## tetragonal VCrIr₂ [P4/mmm, No. 123]
r2SCAN meta-GGA results
Cr quadrupolar coupling magnitude: 5.06 MHz
highest pure quadrupole resonance frequency of chromium: 2.53 MHz

## monoclinic Co₂FeF₆ [C2/m, No. 12]
r²SCAN+U results
elastic stiffness C46: -9.2 GPa

## tetragonal YAuZnGa₂ [I4̄m2, No. 119]
r2SCAN meta-GGA results
ε_2 at 0.5 eV excluding the intraband (Drude) term: 20
ε_2 at 0.75 eV excluding the intraband (Drude) term: 23
ε_2 at 1 eV excluding the intraband (Drude) term: 26
ε_2 at 1.25 eV excluding the intraband (Drude) term: 21
ε_2 at 1.5 eV excluding the intraband (Drude) term: 14
ε_2 at 2 eV excluding the intraband (Drude) term: 15

## tetragonal AuSn₅P₄ [I4/mmm, No. 139]
r2SCAN meta-GGA results
width of the hyperbolic frequency range: 0.00 eV
absorptive part ε_2 of the interband dielectric function averaged from 800 to 2500 nm: 46